Calculated properties

r²SCAN+rVV10 gives Ba₂TeF₂ (I4/mmm) a rms displacement along one axis at 298 K (Ba) of 0.101 Å, a rms displacement along one axis at 298 K (Te) of 0.107 Å and a rms displacement along one axis at 298 K (F) of 0.115 Å. HSE06 + spin-orbit coupling gives holes in the valence band of ReNCl₄ (I4) a Seebeck coefficient at 300 K (doping 1e+18 per cm³) of 707 μV/K, a Seebeck coefficient at 300 K (doping 1e+19 per cm³) of 510 μV/K, a Seebeck coefficient at 300 K (doping 1e+20 per cm³) of 318 μV/K and a Seebeck coefficient at 300 K (doping 1e+21 per cm³) of 162 μV/K. r2SCAN meta-GGA predicts that the (10-13) surface of ScCrC2 (P63/mmc) has a surface energy of 2.2 J/m2. optB88-vdW gives RuCu₅ (R32) a density of states within about 0.2 eV of the Fermi level of 0.785 states/eV per atom. HSE06 hybrid DFT predicts that Ba2AuSb (Fm-3m) (+4.5% biaxial strain in the (001) plane, other dimensions held) has a calculated band gap of 0.9 eV. r²SCAN+rVV10 predicts that La₆Sb₅As (C2/m) has a mean Bader basin volume (La) of 24.3 Å³, a mean Bader basin volume (Sb) of 44.5 Å³ and a mean Bader basin volume (As) of 38.6 Å³. r2SCAN meta-GGA predicts that LaPt2Al (Pnma) has a mean Bader charge (La) of 1.69 e, a mean Bader charge (Pt) of -1.83 e and a mean Bader charge (Al) of 1.98 e. r2SCAN meta-GGA gives Sc₂PdCu₂ (I4/mmm) (remark: metallic, and in good metals electrons carry most of the heat) an electronic thermal conductivity by Wiedemann Franz at 300 K of 52 W/(m K), a bulk over shear modulus of 2.60, a longitudinal sound speed of 5.12 km/s, a transverse sound speed of 2.58 km/s, a mean sound speed of 2.90 km/s, a Debye temperature of 342 K and a minimum lattice thermal conductivity of 0.90 W/(m K). HSE06 hybrid DFT predicts that (OF₂)(PF₅) (P1) has a calculated least direct gap of 6.34 eV. r2SCAN meta-GGA gives the (01-13) surface of CaTi₂N₃ (P-3m1) a surface energy of 1.4 J/m2. r2SCAN meta-GGA gives CrRhPt₂ (I-4m2) a states at the Fermi level per eV per atom of its element (Cr 3d) of 0.89, a states at the Fermi level per eV per atom of its element (Rh 4d) of 1.30 and a states at the Fermi level per eV per atom of its element (Pt 5d) of 0.84. HSE06 + spin-orbit coupling predicts that holes in the valence band of C₁₁H₁₆N₂O₆Zn (P1) has a highest power factor over relaxation time (300 K) of 6.9 ×10¹⁰ W/(m K² s), a highest power factor over relaxation time (600 K) of 7.8 ×10¹⁰ W/(m K² s) and a highest power factor over relaxation time (900 K) of 8.2 ×10¹⁰ W/(m K² s). DFT (PBEsol) predicts that Ti3Mn2H2 (I4/mmm) (remark: the magnetic order is undecided) has a magnetic moment of 0.1 μB/atom. r2SCAN meta-GGA gives HoAlGe (Cmcm) a unscreened plasma energy of free electrons of 4.27 eV, a least unscreened plasma energy over polarisations of 3.43 eV, a lowest plasmon of 15.73 eV, a sunlight absorbed by an opaque piece of 45 %, a daylight through a 10 nm film of 21 % and a width of hyperbolic range of 0.00 eV. r²SCAN shifted to the HSE06 gap predicts that K₂LiV₅O₁₄·5H₂O (P-1) has a refractive index at long wavelengths of 1.97, an electronic permittivity of 3.90, a refractive index at 589 nm of 2.05, a birefringence at long wavelengths of 0.034, a birefringence at 589 nm of 0.042 and a Abbe number of 17. r2SCAN meta-GGA predicts that LaPtIn₂ (Cmcm) has a permittivity at 633 nm (ε1) of -1.9 and a permittivity at 633 nm (ε2) of 16. r²SCAN+rVV10 gives melt-quenched amorphous Zr–Al–Hf–Si–O (14.6 at.% Zr, 8 at.% Al, 6.2 at.% Hf, 5.9 at.% Si and 65.3 at.% O) (remark: a learned potential made the glass; this method failed its lab check; its conductivities tend to be low) a Allen-Feldman thermal conductivity (600 K) of 1.09 W/(m K). PBEsol+U gives Cl_{O} in fluorite UO₂ (sublattice concentration 1/16) (remark: doubtful) a spin polarisation near the Fermi level of 99.90 %. MS-PBEl gives Fe₂MnPd (Fm-3m) a volume of 13 Å³/atom. r²SCAN with HSE06 band edges predicts that Zn on Rh's site in ZnRhF5 (C2/c) (remark: further charges may be stable) has a transition level above valence band (0/-1) of 1.11 eV and a transition level below conduction band (0/-1) of 2.12 eV. r2SCAN meta-GGA gives AgAuZn₆ (P-6m2) a reflectance (450 nm) of 73 %, a reflectance (550 nm) of 67 %, a reflectance (633 nm) of 62 % and a reflectance (650 nm) of 61 %. r2SCAN meta-GGA gives the (110) surface of Ba₅Ag (P4/mmm) (5.9 Å thick film) a surface energy of 0.3 J/m2. r²SCAN+rVV10 predicts that HgZn4Te5 (P21) has a shear modulus of 22 GPa and a Young's modulus of 57 GPa. HSE06 hybrid DFT predicts that C₅H₁₂AlN (P2₁/c) has a calculated band gap of 6.3 eV.